Calculated properties

Within PBEsol, tetragonal Ir1 Ru1 Si2 Y1 (space group I4̄m2) is found to have a volume of 16.2 Å³ per atom.
Within PET-OMat-S (machine-learned potential), trigonal Pb2 S1 Sn1 Te2 (space group P3m1) is found to have a volume of 31.8 Å³ per atom.